rutile (TiO₂), interstitial Li atom (Liᵢ) by HSE06 (remark: further charges may be stable) → ZPL (h⁺ capture at q = 0) 3.16 eV, relaxation energy for hole capture in charge state 0 0.87 eV, mean energy of the phonons coupled to hole capture by a centre of charge 0 82 meV, Huang–Rhys factor (lower bound) for hole capture in the 0 charge state 10.7, classical NMP hole-capture barrier (initial charge state 0) 1.51 eV, peak photon energy emitted if hole capture by the 0 charge state is radiative 2.29 eV
alpha-Bi₂Ti₄O₁₁, Ti-on-Bi antisite (Ti_Bi) by r²SCAN with HSE06 band edges (remark: further charges may be stable) → ZPL (h⁺ capture at q = 0) 2.94 eV, relaxation energy for hole capture in charge state 0 0.88 eV, mean energy of the phonons coupled to hole capture by a centre of charge 0 69 meV, Huang–Rhys factor (lower bound) for hole capture in the 0 charge state 12.7, classical NMP hole-capture barrier (initial charge state 0) 1.20 eV, peak photon energy emitted if hole capture by the 0 charge state is radiative 2.06 eV
trigonal ordered AgGa₀.₅Al₀.₅O₂ in P-3m1, trigonal, Ga-on-Ag antisite (Ga_Ag) by r²SCAN with HSE06 band edges (remark: further charges may be stable) → ZPL (h⁺ capture at q = 0) 1.24 eV, relaxation energy for hole capture in charge state 0 0.42 eV, mean energy of the phonons coupled to hole capture by a centre of charge 0 57 meV, Huang–Rhys factor (lower bound) for hole capture in the 0 charge state 7.4, classical NMP hole-capture barrier (initial charge state 0) 0.39 eV, peak photon energy emitted if hole capture by the 0 charge state is radiative 0.81 eV
wurtzite ZnO in P6₃mc, hexagonal, interstitial As atom (Asᵢ) by r²SCAN with HSE06 band edges (remark: further charges may be stable) → ZPL (h⁺ capture at q = +1) 1.68 eV, PL FWHM (300 K, hole capture, initial charge +1) 0.60 eV
orthorhombic Si₂(CN₂)N₂ in Aea2, orthorhombic, interstitial W atom (Wᵢ) by r²SCAN with HSE06 band edges (remark: further charges may be stable) → zero-phonon line for electron capture in charge state +1 3.85 eV, Franck–Condon relaxation energy on electron trapping by the +1 charge state 1.37 eV, mean phonon energy ħω for electron capture at q = +1 59 meV, HR factor S, lower limit (e⁻ capture, charge state +1) 23.5, classical nonradiative multiphonon (NMP) barrier for electron capture in charge state +1 1.12 eV, peak emission energy Eem for electron capture at charge +1 (if radiative) 2.48 eV
GaAlO3 in Pna21, N on O's site, site 4a at 0.02 0.68 0.06 by r²SCAN with HSE06 band edges → zero-phonon line for electron capture in charge state 0 3.20 eV, Franck–Condon relaxation energy on electron trapping by the 0 charge state 1.35 eV, mean phonon energy ħω for electron capture at q = 0 70 meV, HR factor S, lower limit (e⁻ capture, charge state 0) 19.3, classical nonradiative multiphonon (NMP) barrier for electron capture in charge state 0 0.63 eV, peak emission energy Eem for electron capture at charge 0 (if radiative) 1.85 eV
Ag2GaAlTe4 in I-4, Ga on Ag's site, site 2a at 0 0 0 by r²SCAN+rVV10 with HSE06 band edges (remark: further charges may be stable) → zero-phonon line for electron capture in charge state +2 0.97 eV, Franck–Condon relaxation energy on electron trapping by the +2 charge state 0.26 eV, mean phonon energy ħω for electron capture at q = +2 17 meV, HR factor S, lower limit (e⁻ capture, charge state +2) 15.6, classical nonradiative multiphonon (NMP) barrier for electron capture in charge state +2 0.48 eV, peak emission energy Eem for electron capture at charge +2 (if radiative) 0.70 eV
rhombohedral ordered Mg₀.₂Cd₀.₈S in R3m, rhombohedral, Li atom occupying a Mg lattice site (Li_Mg) by r²SCAN+rVV10 with HSE06 band edges → zero-phonon line for electron capture in charge state 0 2.06 eV, Franck–Condon relaxation energy on electron trapping by the 0 charge state 0.83 eV, mean phonon energy ħω for electron capture at q = 0 25 meV, HR factor S, lower limit (e⁻ capture, charge state 0) 33.5, classical nonradiative multiphonon (NMP) barrier for electron capture in charge state 0 0.45 eV, peak emission energy Eem for electron capture at charge 0 (if radiative) 1.23 eV
La3ONS2 in C2/m, La vacancy, site 4i at 0.2 0 0.67 by r²SCAN with HSE06 band edges → zero-phonon line for electron capture in charge state -2 1.54 eV, Franck–Condon relaxation energy on electron trapping by the -2 charge state 0.82 eV, mean phonon energy ħω for electron capture at q = -2 38 meV, HR factor S, lower limit (e⁻ capture, charge state -2) 21.6, classical nonradiative multiphonon (NMP) barrier for electron capture in charge state -2 0.16 eV, peak emission energy Eem for electron capture at charge -2 (if radiative) 0.72 eV
rhombohedral Ba₃ZnPtO₆ in R-3c, rhombohedral, F atom occupying an O lattice site (F_O) by r²SCAN with HSE06 band edges → zero-phonon line for electron capture in charge state +1 2.19 eV, classical nonradiative multiphonon (NMP) barrier for electron capture in charge state +1 0.10 eV
scheelite-type YVO₄, Mo atom occupying a vanadium lattice site (Mo_V) by r²SCAN with HSE06 band edges (remark: further charges may be stable) → ZPL (h⁺ capture at q = 0) 3.48 eV, relaxation energy for hole capture in charge state 0 0.69 eV, mean energy of the phonons coupled to hole capture by a centre of charge 0 88 meV, peak photon energy emitted if hole capture by the 0 charge state is radiative 2.79 eV
monoclinic YAl₃N₄ in Cm, monoclinic, N vacancy (V_N), site 2a at 0.57 0 0.27 by DD-RSH-CAM (remark: further charges may be stable) → zero-phonon line for electron capture in charge state +2 2.43 eV, Franck–Condon relaxation energy on electron trapping by the +2 charge state 0.80 eV, mean phonon energy ħω for electron capture at q = +2 50 meV, HR factor S, lower limit (e⁻ capture, charge state +2) 15.9, classical nonradiative multiphonon (NMP) barrier for electron capture in charge state +2 0.82 eV, peak emission energy Eem for electron capture at charge +2 (if radiative) 1.63 eV
cubic Sr(NO₃)₂ in Pa-3, cubic, Y atom occupying a Sr lattice site (Y_Sr) by r²SCAN with HSE06 band edges → ZPL (h⁺ capture at q = 0) 4.22 eV, relaxation energy for hole capture in charge state 0 2.24 eV, mean energy of the phonons coupled to hole capture by a centre of charge 0 80 meV, classical NMP hole-capture barrier (initial charge state 0) 0.44 eV, peak photon energy emitted if hole capture by the 0 charge state is radiative 1.98 eV, PL FWHM (300 K, hole capture, initial charge 0) 1.04 eV
monoclinic HfSnSi₂O₇ in C2, monoclinic, In atom occupying a Sn lattice site (In_Sn) by r²SCAN with HSE06 band edges → ZPL (h⁺ capture at q = -1) 2.20 eV, relaxation energy for hole capture in charge state -1 1.35 eV, mean energy of the phonons coupled to hole capture by a centre of charge -1 52 meV, Huang–Rhys factor (lower bound) for hole capture in the -1 charge state 25.8, classical NMP hole-capture barrier (initial charge state -1) 0.14 eV, peak photon energy emitted if hole capture by the -1 charge state is radiative 0.86 eV
cubic Y₃ScO₆ in Ia-3, cubic, O self-interstitial (Oᵢ) by r²SCAN with HSE06 band edges → zero-phonon line for electron capture in charge state 0 3.39 eV
tetragonal Cu₂BeSiS₄ in I-42m, tetragonal, P atom occupying a Si lattice site (P_Si) by r²SCAN with HSE06 band edges → ZPL (h⁺ capture at q = -1) 1.44 eV, relaxation energy for hole capture in charge state -1 0.53 eV, mean energy of the phonons coupled to hole capture by a centre of charge -1 37 meV, classical NMP hole-capture barrier (initial charge state -1) 0.39 eV, peak photon energy emitted if hole capture by the -1 charge state is radiative 0.91 eV, PL FWHM (300 K, hole capture, initial charge -1) 0.42 eV
orthorhombic HfS₃ in Cmcm, orthorhombic, Se atom occupying a S lattice site (Se_S), site 8g at 0.2 0.91 0.25 by r²SCAN+rVV10 with HSE06 band edges → ZPL (h⁺ capture at q = -2) 1.55 eV, relaxation energy for hole capture in charge state -2 0.48 eV, mean energy of the phonons coupled to hole capture by a centre of charge -2 28 meV, Huang–Rhys factor (lower bound) for hole capture in the -2 charge state 17.2, classical NMP hole-capture barrier (initial charge state -2) 0.58 eV, peak photon energy emitted if hole capture by the -2 charge state is radiative 1.06 eV
cubic ordered Mg₀.₇₅Hg₀.₂₅Te in P-43m, cubic, Te-on-Hg antisite (Te_Hg) by r²SCAN+rVV10 with HSE06 band edges (remark: further charges may be stable) → zero-phonon line for electron capture in charge state +1 1.27 eV, Franck–Condon relaxation energy on electron trapping by the +1 charge state 0.53 eV, mean phonon energy ħω for electron capture at q = +1 18 meV, HR factor S, lower limit (e⁻ capture, charge state +1) 29.0, classical nonradiative multiphonon (NMP) barrier for electron capture in charge state +1 0.26 eV, peak emission energy Eem for electron capture at charge +1 (if radiative) 0.74 eV
αII-VO(PO₄), W atom occupying a vanadium lattice site (W_V) by r²SCAN+rVV10 with HSE06 band edges (remark: further charges may be stable) → ZPL (h⁺ capture at q = 0) 2.09 eV, relaxation energy for hole capture in charge state 0 0.66 eV, mean energy of the phonons coupled to hole capture by a centre of charge 0 111 meV, Huang–Rhys factor (lower bound) for hole capture in the 0 charge state 6.0, classical NMP hole-capture barrier (initial charge state 0) 0.77 eV, peak photon energy emitted if hole capture by the 0 charge state is radiative 1.43 eV
2H-MoTe₂ in P6₃/mmc, hexagonal, Co atom occupying a Mo lattice site (Co_Mo) by r²SCAN+rVV10 with HSE06 band edges → ZPL (h⁺ capture at q = -1) 0.76 eV, relaxation energy for hole capture in charge state -1 0.03 eV, peak photon energy emitted if hole capture by the -1 charge state is radiative 0.74 eV, PL FWHM (300 K, hole capture, initial charge -1) 0.09 eV
orthorhombic K₂LiInAs₂ in Cmce, orthorhombic, As self-interstitial (Asᵢ) by r²SCAN+rVV10 with HSE06 band edges → ZPL (h⁺ capture at q = -1) 0.83 eV, relaxation energy for hole capture in charge state -1 0.21 eV, mean energy of the phonons coupled to hole capture by a centre of charge -1 25 meV, Huang–Rhys factor (lower bound) for hole capture in the -1 charge state 8.3, classical NMP hole-capture barrier (initial charge state -1) 0.45 eV, peak photon energy emitted if hole capture by the -1 charge state is radiative 0.62 eV
Mg6GeO8 in Fm-3m, N on O's site, site 24e at 0.23 0 0 by r²SCAN with HSE06 band edges → zero-phonon line for electron capture in charge state 0 3.47 eV, Franck–Condon relaxation energy on electron trapping by the 0 charge state 1.35 eV, mean phonon energy ħω for electron capture at q = 0 70 meV, HR factor S, lower limit (e⁻ capture, charge state 0) 19.2, classical nonradiative multiphonon (NMP) barrier for electron capture in charge state 0 0.83 eV, peak emission energy Eem for electron capture at charge 0 (if radiative) 2.12 eV
r-BS in R-3m, S vacancy by r²SCAN+rVV10 with HSE06 band edges → ZPL (h⁺ capture at q = -1) 1.72 eV, relaxation energy for hole capture in charge state -1 0.71 eV, mean energy of the phonons coupled to hole capture by a centre of charge -1 41 meV, Huang–Rhys factor (lower bound) for hole capture in the -1 charge state 17.6, classical NMP hole-capture barrier (initial charge state -1) 0.35 eV, peak photon energy emitted if hole capture by the -1 charge state is radiative 1.00 eV
trigonal ordered MgSe₀.₅S₀.₅ in P3m1, trigonal, S vacancy (V_S) by r²SCAN with HSE06 band edges → ZPL (h⁺ capture at q = 0) 2.04 eV, relaxation energy for hole capture in charge state 0 1.07 eV, peak photon energy emitted if hole capture by the 0 charge state is radiative 0.97 eV, PL FWHM (300 K, hole capture, initial charge 0) 0.58 eV
orthorhombic La₂MgZnTe₅ in Cmc2₁, orthorhombic, Mg vacancy (V_Mg) by r²SCAN+rVV10 with HSE06 band edges (remark: further charges may be stable) → zero-phonon line for electron capture in charge state 0 1.11 eV, Franck–Condon relaxation energy on electron trapping by the 0 charge state 1.06 eV, mean phonon energy ħω for electron capture at q = 0 10 meV, HR factor S, lower limit (e⁻ capture, charge state 0) 104.6, classical nonradiative multiphonon (NMP) barrier for electron capture in charge state 0 0.00 eV
trigonal Nb₃SBr₇ in P3m1, trigonal, Se atom occupying a Br lattice site (Se_Br), site 3d at 0.83 0.17 0.73 by r²SCAN+rVV10 with HSE06 band edges → ZPL (h⁺ capture at q = -1) 0.97 eV, relaxation energy for hole capture in charge state -1 0.21 eV, mean energy of the phonons coupled to hole capture by a centre of charge -1 30 meV, Huang–Rhys factor (lower bound) for hole capture in the -1 charge state 7.0, classical NMP hole-capture barrier (initial charge state -1) 0.67 eV, peak photon energy emitted if hole capture by the -1 charge state is radiative 0.76 eV
wurtzite BeO in P63mc, interstitial Be by DD-RSH-CAM (remark: further charges may be stable) → ZPL (h⁺ capture at q = +1) 7.88 eV, relaxation energy for hole capture in charge state +1 2.35 eV, mean energy of the phonons coupled to hole capture by a centre of charge +1 107 meV, Huang–Rhys factor (lower bound) for hole capture in the +1 charge state 22.0, classical NMP hole-capture barrier (initial charge state +1) 3.25 eV, peak photon energy emitted if hole capture by the +1 charge state is radiative 5.53 eV
Na2Te2O5 in C2/c, interstitial Te by r²SCAN with HSE06 band edges (remark: further charges may be stable) → zero-phonon line for electron capture in charge state +2 2.07 eV, Franck–Condon relaxation energy on electron trapping by the +2 charge state 1.35 eV, mean phonon energy ħω for electron capture at q = +2 29 meV, HR factor S, lower limit (e⁻ capture, charge state +2) 46.5, classical nonradiative multiphonon (NMP) barrier for electron capture in charge state +2 0.10 eV, peak emission energy Eem for electron capture at charge +2 (if radiative) 0.73 eV
Mg2HgTe3 in Cc, Te on Hg's site by r²SCAN+rVV10 with HSE06 band edges → zero-phonon line for electron capture in charge state +1 1.45 eV, Franck–Condon relaxation energy on electron trapping by the +1 charge state 0.52 eV, mean phonon energy ħω for electron capture at q = +1 17 meV, classical nonradiative multiphonon (NMP) barrier for electron capture in charge state +1 0.42 eV, peak emission energy Eem for electron capture at charge +1 (if radiative) 0.93 eV, 300 K emission peak width (FWHM) for capture of a CBM electron by the +1 charge state 0.39 eV
MgZnO2 in R-3m, N on O's site by r²SCAN with HSE06 band edges → zero-phonon line for electron capture in charge state 0 2.57 eV, mean phonon energy ħω for electron capture at q = 0 62 meV
monoclinic Ba₆Te₃SeS₂ in C2/m, monoclinic, N atom occupying a S lattice site (N_S) by r²SCAN+rVV10 with HSE06 band edges → ZPL (h⁺ capture at q = -1) 1.28 eV, relaxation energy for hole capture in charge state -1 0.57 eV, mean energy of the phonons coupled to hole capture by a centre of charge -1 14 meV, Huang–Rhys factor (lower bound) for hole capture in the -1 charge state 40.2, classical NMP hole-capture barrier (initial charge state -1) 0.22 eV, peak photon energy emitted if hole capture by the -1 charge state is radiative 0.71 eV
γ-Y2Si2O7 in P21/c, Zr on Y's site by r²SCAN with HSE06 band edges → ZPL (h⁺ capture at q = 0) 5.31 eV, relaxation energy for hole capture in charge state 0 1.07 eV, mean energy of the phonons coupled to hole capture by a centre of charge 0 79 meV, Huang–Rhys factor (lower bound) for hole capture in the 0 charge state 13.5, classical NMP hole-capture barrier (initial charge state 0) 4.19 eV, peak photon energy emitted if hole capture by the 0 charge state is radiative 4.24 eV